DFT results

Sb4SSeTe4 (space group Pm), sheet, 2 layers / PET-OMat-S+D3(BJ) (machine-learned potential) / cleavage energy Ecl: 0.42 J/m2
Nb3Te2 (space group I4/mmm) / r²SCAN / lowest plasma frequency ωp along any direction: 1.73 eV / largest principal value of the plasma frequency tensor: 5.12 eV / square root of the Fermi-surface average of v_F²: 5.69 10⁵ m/s / ρλ product: 16.6 10⁻¹⁶ Ω m² / ρλ along the best axis: 11.9 10⁻¹⁶ Ω m² / (ρλ)_max (worst axis): 80.3 10⁻¹⁶ Ω m²